1. As2TeSe2 (space group P21/c, monoclinic), light: 638, lifetime: 1, gap: G0W0, bands: semilocal: AMSET (on r²SCAN's bands) mobility of electrons in the cell 45.0 cm²/(V s), mobility of holes in the cell 70.5 cm²/(V s)